First-principles data

DFT-r2SCAN predicts that Ca2PdZn4Ge3 [No. 115] has a real part of the dielectric function at 633 nm of 8.9 and an imaginary permittivity ε″ at 633 nm of 19.
DFT-r2SCAN gives Zr3Ru2Rh [P4/mmm] a real part of the dielectric function at 633 nm of 0.73 and an imaginary permittivity ε″ at 633 nm of 18.
DFT-r2SCAN predicts that La2Au4ZnSn [No. 164] has a real part of the dielectric function at 633 nm of -2.7 and an imaginary permittivity ε″ at 633 nm of 14.
DFT-r2SCAN gives Zr5Rh6In [Immm] a real part of the dielectric function at 633 nm of 1.3 and an imaginary permittivity ε″ at 633 nm of 15.
r2SCAN+rVV10 gives La6As3TeSe2 [C2/m] a real part of the dielectric function at 633 nm of 6.0 and an imaginary permittivity ε″ at 633 nm of 1.3.
DFT-r2SCAN gives Sr2Y2Sn2S [I4/mmm] a real part of the dielectric function at 633 nm of 4.6 and an imaginary permittivity ε″ at 633 nm of 14.
DFT-r2SCAN predicts that BaLaZn2 [No. 123] has a real part of the dielectric function at 633 nm of -5.2 and an imaginary permittivity ε″ at 633 nm of 18.
DFT-r2SCAN gives NbNi9Al2 [No. 123] a real part of the dielectric function at 633 nm of -8.1 and an imaginary permittivity ε″ at 633 nm of 29.
DFT-r2SCAN gives TiTaNbRh [P4mm] a real part of the dielectric function at 633 nm of -7.4 and an imaginary permittivity ε″ at 633 nm of 23.
DFT-r2SCAN gives ScZnAl2 [No. 63] a real part of the dielectric function at 633 nm of -2.0 and an imaginary permittivity ε″ at 633 nm of 28.
DFT-r2SCAN gives Zr2Co3Pt [No. 166] a real part of the dielectric function at 633 nm of -3.0 and an imaginary permittivity ε″ at 633 nm of 27.
DFT-r2SCAN predicts that CaRhSb2 [No. 129] has a real part of the dielectric function at 633 nm of -5.4 and an imaginary permittivity ε″ at 633 nm of 16.
DFT-r2SCAN predicts that Zr2CSb [No. 194] has a real part of the dielectric function at 633 nm of -4.8 and an imaginary permittivity ε″ at 633 nm of 17.
DFT-r2SCAN gives BaCuIn2Ge [No. 107] a real part of the dielectric function at 633 nm of 4.2 and an imaginary permittivity ε″ at 633 nm of 26.
DFT-r2SCAN predicts that La2PdZn2 [No. 12] has a real part of the dielectric function at 633 nm of -8.5 and an imaginary permittivity ε″ at 633 nm of 17.
DFT-r2SCAN predicts that ordered Mg1.5Zn4.5Au [No. 71] has a real part of the dielectric function at 633 nm of -21 and an imaginary permittivity ε″ at 633 nm of 22.
DFT-r2SCAN predicts that CaPd4InSn2 [No. 166] has a real part of the dielectric function at 633 nm of -4.0 and an imaginary permittivity ε″ at 633 nm of 10.
DFT-r2SCAN gives HoNiB4 [No. 139] a real part of the dielectric function at 633 nm of 1.0 and an imaginary permittivity ε″ at 633 nm of 18.
DFT-r2SCAN predicts that Hf3ZrPt2 [P4mm] has a real part of the dielectric function at 633 nm of 0.88 and an imaginary permittivity ε″ at 633 nm of 30.
DFT-r2SCAN gives HfTi4Sn [No. 191] a real part of the dielectric function at 633 nm of 6.0 and an imaginary permittivity ε″ at 633 nm of 26.
DFT-r2SCAN gives HfTi2NiIr2Al3 [No. 38] a real part of the dielectric function at 633 nm of 2.8 and an imaginary permittivity ε″ at 633 nm of 26.
DFT-r2SCAN predicts that Ca2TaPt3Ge4 [No. 115] has a real part of the dielectric function at 633 nm of -0.40 and an imaginary permittivity ε″ at 633 nm of 20.
DFT-r2SCAN predicts that Li3Ir2Ga3 [No. 160] has a real part of the dielectric function at 633 nm of -9.4 and an imaginary permittivity ε″ at 633 nm of 12.
DFT-r2SCAN predicts that Pd3Bi4 [No. 12] has a real part of the dielectric function at 633 nm of -13 and an imaginary permittivity ε″ at 633 nm of 24.
DFT-r2SCAN gives Ca2InSi2 [No. 65] a real part of the dielectric function at 633 nm of -2.1 and an imaginary permittivity ε″ at 633 nm of 19.
DFT-r2SCAN predicts that BaIrZn3 [Pm-3m] has a real part of the dielectric function at 633 nm of 6.5 and an imaginary permittivity ε″ at 633 nm of 3.8.
DFT-r2SCAN predicts that YV2Ge2 [No. 139] has a real part of the dielectric function at 633 nm of 4.3 and an imaginary permittivity ε″ at 633 nm of 23.
DFT-r2SCAN predicts that TaMo [No. 65] has a real part of the dielectric function at 633 nm of -2.8 and an imaginary permittivity ε″ at 633 nm of 25.
DFT-r2SCAN predicts that Zr4IrZn3 [No. 47] has a real part of the dielectric function at 633 nm of -1.2 and an imaginary permittivity ε″ at 633 nm of 26.
DFT-r2SCAN predicts that La2NiGa8 [No. 123] has a real part of the dielectric function at 633 nm of -10 and an imaginary permittivity ε″ at 633 nm of 30.
DFT-r2SCAN predicts that Nb6C5O [C2/m] has a real part of the dielectric function at 633 nm of -9.4 and an imaginary permittivity ε″ at 633 nm of 19.
r2SCAN+U predicts that PrNiO3 [R-3c] has a real part of the dielectric function at 633 nm of 1.3 and an imaginary permittivity ε″ at 633 nm of 3.7.